Simulation summary

We ran DFT-r2SCAN on ScMoMn4 (F-43m) and found that its elastic modulus c11 is 170 GPa, its elastic modulus c12 is 47.8 GPa and its elastic modulus c44 is 69.2 GPa.

When Pt15Zn4Sb (P4/mmm) is calculated with DFT-r2SCAN, the principal EFG component V_zz at the Sb site is 6.84 ×10²¹ V/m², the EFG asymmetry parameter η at the Sb site is 0.00, the size of the Sb NMR quadrupolar coupling C_Q is 89.9 MHz and the highest nuclear quadrupole resonance frequency of antimony is 27.0 MHz.

We ran DFT-PBEsol on WTi2Ge2Si4 (C2/m) (lattice parameters set to WMo2Ge2Si4 values) and found that its average DOS within approximately ±0.2 eV of the Fermi level is 0.423 states/eV per atom.

When InTa2F11 (Ibam) is calculated with DFT-r2SCAN, the c-axis hole mass m_h,c is 2.0 m_e, the hole effective mass along b is 4.5 m_e and the hole effective mass along [100] is 7.9 m_e.

When HgIn2Te2 (P2_1/m) is calculated with Eliashberg theory (on r²SCAN's linear response, with PBEsol's spin-orbit correction), the γ (r2SCAN, with SOC correction if any) is 8.49 mJ/(mol K²), the anisotropic Eliashberg Tc with the r2SCAN functional (incl. SOC correction, if any) is 3.3 K, the electron-phonon coupling strength is 1.00, the isotropic Eliashberg T_c is 3.2 K, the r2SCAN Fermi-surface spread of the superconducting gap Δ_k, including any spin-orbit correction is 28 % and the r2SCAN London penetration depth λ_L in the clean limit, including any SOC correction is 69 nm.

We ran r²SCAN with HSE06 band edges on zirconium-site tantalum in m-zirconia and found that its donor level (+/0) above E_v is 4.30 eV and its donor level (+/0) below E_c is 0.90 eV.

We ran r²SCAN+U+rVV10 on W2NCl8 (P-1) and found that its total magnetic moment per atom is 0.1 μB per atom.

We ran DFT-r2SCAN on La4CoBi (C2/c) and found that its Bi 6s orbital occupancy per atom is 1.6, its occupied Bi 6s band center relative to the Fermi level is -11.01 eV, its Bi 6p orbital occupancy per atom is 3.6 and its occupied Bi 6p band center relative to the Fermi level is -2.64 eV.